DFT results

When LaNiP [I41md] is calculated with r²SCAN, the energy above the convex hull is 11 meV per atom, the cohesive energy (E_coh) is 5.26 eV/atom, the D(EF) is 0.48 per eV per atom, the bare electronic specific heat coefficient γ is 3.36 mJ/(mol K²) and the density is 6.63 g/cm^3.

We ran r²SCAN on orthorhombic Fe₅Co₆Ir [#65] and found that its energy above the convex hull is 18 meV per atom, its cohesive energy (E_coh) is 5.07 eV/atom, its D(EF) is 0.54 per eV per atom, its bare electronic specific heat coefficient γ is 15.2 mJ/(mol K²), its density is 9.74 g/cm^3 and its formation enthalpy with spin-orbit coupling is -0.168 eV/atom.

We ran r²SCAN on TaPt12Al3 [P4/mmm] and found that its energy above the convex hull is 2 meV per atom, its cohesive energy (E_coh) is 6.19 eV/atom, its D(EF) is 0.45 per eV per atom, its bare electronic specific heat coefficient γ is 17.0 mJ/(mol K²), its density is 18.05 g/cm^3 and its formation enthalpy with spin-orbit coupling is -0.729 eV/atom.

We ran r²SCAN on orthorhombic LaAuAl [#44] and found that its energy above the convex hull is 0.0 meV per atom, its cohesive energy (E_coh) is 4.47 eV/atom, its D(EF) is 0.52 per eV per atom, its bare electronic specific heat coefficient γ is 3.66 mJ/(mol K²), its density is 8.48 g/cm^3 and its formation enthalpy with spin-orbit coupling is -0.848 eV/atom.

We ran r²SCAN on rhombohedral Zr₂Co₃Ge [#166] and found that its energy above the convex hull is 119 meV per atom, its cohesive energy (E_coh) is 5.26 eV/atom, its D(EF) is 0.62 per eV per atom, its bare electronic specific heat coefficient γ is 8.76 mJ/(mol K²) and its density is 8.52 g/cm^3.

We ran r²SCAN on Na2U2ZrS6 [C2/m] and found that its energy above the convex hull is 43 meV per atom, its cohesive energy (E_coh) is 5.09 eV/atom, its D(EF) is 0.12 per eV per atom, its bare electronic specific heat coefficient γ is 3.0 mJ/(mol K²), its density is 4.94 g/cm^3 and its formation enthalpy with spin-orbit coupling is -1.766 eV/atom.

When orthorhombic Ta₁₁Ru [#71] is calculated with r²SCAN, the energy above the convex hull is 17 meV per atom, the cohesive energy (E_coh) is 7.92 eV/atom, the D(EF) is 0.98 per eV per atom, the bare electronic specific heat coefficient γ is 27.7 mJ/(mol K²), the density is 16.46 g/cm^3 and the formation enthalpy with spin-orbit coupling is -0.105 eV/atom.

When monoclinic Sr₂Y₃Sn₄ [#14] is calculated with r²SCAN, the energy above the convex hull is 0.0 meV per atom, the cohesive energy (E_coh) is 4.10 eV/atom, the D(EF) is 0.24 per eV per atom, the bare electronic specific heat coefficient γ is 5.13 mJ/(mol K²), the density is 5.47 g/cm^3 and the formation enthalpy with spin-orbit coupling is -0.876 eV/atom.

We ran r²SCAN on tetragonal Co₃Ni₁₂Al [#123] and found that its energy above the convex hull is 23 meV per atom, its cohesive energy (E_coh) is 4.69 eV/atom, its D(EF) is 0.87 per eV per atom, its bare electronic specific heat coefficient γ is 32.6 mJ/(mol K²) and its density is 8.80 g/cm^3.

We ran r²SCAN on orthorhombic Sr₃Cu₂Al₉ [#71] and found that its energy above the convex hull is 95 meV per atom, its cohesive energy (E_coh) is 3.47 eV/atom, its D(EF) is 0.36 per eV per atom, its bare electronic specific heat coefficient γ is 12.0 mJ/(mol K²) and its density is 3.61 g/cm^3.

We ran r2SCAN+rVV10 on hexagonal Ca₄RhCuZn₂ [#187] and found that its energy above the convex hull is 40 meV per atom, its cohesive energy (E_coh) is 3.02 eV/atom, its D(EF) is 0.62 per eV per atom, its bare electronic specific heat coefficient γ is 11.76 mJ/(mol K²) and its density is 3.44 g/cm^3.

We ran r²SCAN on rhombohedral La₂YCo₉ [#166] and found that its energy above the convex hull is 86 meV per atom, its cohesive energy (E_coh) is 4.53 eV/atom, its D(EF) is 0.82 per eV per atom, its bare electronic specific heat coefficient γ is 23.3 mJ/(mol K²) and its density is 8.04 g/cm^3.

We ran r²SCAN on monoclinic V₄W₅Mo [#12] and found that its energy above the convex hull is 18 meV per atom, its cohesive energy (E_coh) is 6.50 eV/atom, its D(EF) is 0.63 per eV per atom, its bare electronic specific heat coefficient γ is 14.8 mJ/(mol K²), its density is 13.66 g/cm^3 and its formation enthalpy with spin-orbit coupling is -0.074 eV/atom.

When orthorhombic LaPtGa [#62] is calculated with r²SCAN, the energy above the convex hull is 0.0 meV per atom, the cohesive energy (E_coh) is 5.27 eV/atom, the D(EF) is 0.50 per eV per atom, the bare electronic specific heat coefficient γ is 3.57 mJ/(mol K²), the density is 10.35 g/cm^3 and the formation enthalpy with spin-orbit coupling is -1.112 eV/atom.

When tetragonal Sr₂Pt₄GaAl₃ [#115] is calculated with r²SCAN, the energy above the convex hull is 7 meV per atom, the cohesive energy (E_coh) is 5.02 eV/atom, the D(EF) is 0.46 per eV per atom, the bare electronic specific heat coefficient γ is 10.8 mJ/(mol K²), the density is 9.31 g/cm^3 and the formation enthalpy with spin-orbit coupling is -1.005 eV/atom.

When tetragonal RhGeO₄ [#109] is calculated with r²SCAN, the energy above the convex hull is 23 meV per atom, the cohesive energy (E_coh) is 4.81 eV/atom, the D(EF) is 0.13 per eV per atom, the bare electronic specific heat coefficient γ is 1.80 mJ/(mol K²) and the density is 6.71 g/cm^3.

We ran r2SCAN+rVV10 on monoclinic AcPdScTe₃ [#11] and found that its energy above the convex hull is 18 meV per atom, its cohesive energy (E_coh) is 4.76 eV/atom, its D(EF) is 0.04 per eV per atom, its bare electronic specific heat coefficient γ is 0.60 mJ/(mol K²), its density is 7.47 g/cm^3 and its formation enthalpy with spin-orbit coupling is -1.416 eV/atom.

We ran r²SCAN on hexagonal YPdGa [#187] and found that its energy above the convex hull is 41 meV per atom, its cohesive energy (E_coh) is 4.59 eV/atom, its D(EF) is 0.55 per eV per atom, its bare electronic specific heat coefficient γ is 3.93 mJ/(mol K²) and its density is 7.27 g/cm^3.

When tetragonal RhPd₁₂Ag₃ [#123] is calculated with r²SCAN, the energy above the convex hull is 27 meV per atom, the cohesive energy (E_coh) is 3.95 eV/atom, the D(EF) is 0.98 per eV per atom, the bare electronic specific heat coefficient γ is 37.1 mJ/(mol K²) and the density is 11.56 g/cm^3.

When trigonal BaCaAu₂P₂ [#164] is calculated with r²SCAN, the energy above the convex hull is 0.0 meV per atom, the cohesive energy (E_coh) is 3.98 eV/atom, the D(EF) is 0.08 per eV per atom, the bare electronic specific heat coefficient γ is 1.14 mJ/(mol K²), the density is 7.58 g/cm^3 and the formation enthalpy with spin-orbit coupling is -1.038 eV/atom.

When hexagonal HfTaB₄ [#191] is calculated with r²SCAN, the energy above the convex hull is 21 meV per atom, the cohesive energy (E_coh) is 7.40 eV/atom, the D(EF) is 0.20 per eV per atom, the bare electronic specific heat coefficient γ is 2.88 mJ/(mol K²), the density is 11.78 g/cm^3 and the formation enthalpy with spin-orbit coupling is -0.883 eV/atom.

When orthorhombic Hf₃CP [#63] is calculated with r²SCAN, the energy above the convex hull is 0.0 meV per atom, the cohesive energy (E_coh) is 7.15 eV/atom, the D(EF) is 0.34 per eV per atom, the bare electronic specific heat coefficient γ is 4.00 mJ/(mol K²), the density is 12.1 g/cm^3 and the formation enthalpy with spin-orbit coupling is -1.135 eV/atom.

When Mg2TiAl5 [I4/mmm] is calculated with r²SCAN, the energy above the convex hull is 58 meV per atom, the cohesive energy (E_coh) is 3.43 eV/atom, the D(EF) is 0.37 per eV per atom, the bare electronic specific heat coefficient γ is 7.04 mJ/(mol K²) and the density is 2.83 g/cm^3.

When cubic La₄PtAg [#216] is calculated with r²SCAN, the energy above the convex hull is 21 meV per atom, the cohesive energy (E_coh) is 4.58 eV/atom, the D(EF) is 1.06 per eV per atom, the bare electronic specific heat coefficient γ is 14.94 mJ/(mol K²), the density is 7.83 g/cm^3 and the formation enthalpy with spin-orbit coupling is -0.533 eV/atom.